When MoFe4 (space group I4/mmm) is calculated with r²SCAN, the total magnetic moment per atom is 1.87 Bohr magnetons per atom. When AuSn3Se2 (space group I4/mmm) is calculated with r2SCAN+rVV10, the total magnetic moment per atom is 0.00 Bohr magnetons per atom. We ran HSE06 on Pd2Co3Pt2Ni (space group I-4m2) (cell parameters taken from Fe2Co3Pt2Ni) and found that its total magnetic moment per atom is 1.12 Bohr magnetons per atom. We ran r²SCAN on TiPt3Al2 (space group Pmmm) and found that its total magnetic moment per atom is 0.00 Bohr magnetons per atom. When AuVSe3 (space group Pm) is calculated with r2SCAN+rVV10 (remark: the magnetic order is undecided), the total magnetic moment per atom is 0.20 Bohr magnetons per atom. When Cu3PSe2S2 (space group Pmn21) is calculated with HSE06, the total magnetic moment per atom is 0.00 Bohr magnetons per atom. When Mn6ZnSn (space group Pm) (under an applied pressure of 8 GPa) is calculated with r²SCAN, the total magnetic moment per atom is 0.03 Bohr magnetons per atom. When EuWF6 (space group C2/m) is calculated with r2SCAN+U, the total magnetic moment per atom is 0.00 Bohr magnetons per atom. We ran r2SCAN+rVV10 on Tl2WO4 (space group P212121) and found that its total magnetic moment per atom is 0.00 Bohr magnetons per atom. We ran r²SCAN on Sr8ZnIn2 (space group C2/m) and found that its total magnetic moment per atom is 0.00 Bohr magnetons per atom. When Cs3Cd2PuCl9 (space group P-3m1) is calculated with r2SCAN+rVV10, the total magnetic moment per atom is 0.00 Bohr magnetons per atom. We ran r²SCAN on Y5Rh15B4 (space group P4/mmm) and found that its total magnetic moment per atom is 0.04 Bohr magnetons per atom. We ran r²SCAN on Ce2Ni7P4 (space group Pmn21) and found that its total magnetic moment per atom is 0.00 Bohr magnetons per atom. When Ba3LaSn4O12 (space group Im-3m) is calculated with r²SCAN, the total magnetic moment per atom is 0.00 Bohr magnetons per atom. We ran rev-vdW-DF2 on Y4C12P3 (space group P-3m1) and found that its total magnetic moment per atom is 0.00 Bohr magnetons per atom. When NpSi (space group P21/m) is calculated with HSE06, the total magnetic moment per atom is 0.00 Bohr magnetons per atom. We ran PBE on Mn4Nb2O9 (space group P-3c1) (remark: in its own antiferromagnetic order) and found that its total magnetic moment per atom is 0.00 Bohr magnetons per atom. When ZrAuTl (space group P63/mmc) is calculated with r²SCAN, the total magnetic moment per atom is 0.00 Bohr magnetons per atom. We ran r2SCAN+rVV10 on KTlCuBr6 (space group P1) and found that its total magnetic moment per atom is 0.00 Bohr magnetons per atom. We ran optB86b-vdW on MnRh2In (space group P4/mmm) (-2% biaxial strain in the (001) plane) and found that its total magnetic moment per atom is 1.08 Bohr magnetons per atom. When NiSnO3 (space group R3c) is calculated with r2SCAN+U, the total magnetic moment per atom is 0.00 Bohr magnetons per atom. When Ti6IrBi2 (space group P-62m) is calculated with r²SCAN, the total magnetic moment per atom is 0.00 Bohr magnetons per atom. We ran r²SCAN on La3Y2Pt3 (space group P63/mcm) and found that its total magnetic moment per atom is 0.00 Bohr magnetons per atom. We ran r2SCAN+rVV10 on Tl3CrSb2Te6 (space group C2/m) and found that its total magnetic moment per atom is 0.25 Bohr magnetons per atom.